DFT results

Ag1 Al1 S2 (P3m1, trigonal), -1% axial strain in the [11-20] direction
functional: HSE06 hybrid DFT
computed band gap: 2.84 eV
experiment: unstrained Ag1 Al1 S2 (chalcopyrite, I-42d): band gap = 3.13 eV

Cu2Au5Si (Cmcm)
functional: r2SCAN meta-GGA
computed band gap: 0.00 eV

Al1 Bi1 Te1 Zn1 (R3m, rhombohedral), lattice fixed to that of ZnAlSbTe
functional: LC-ωPBE
computed band gap: 5.51 eV

O4 Pd1 W1 (Cmmm, orthorhombic)
functional: r2SCANh
computed band gap: 0.77 eV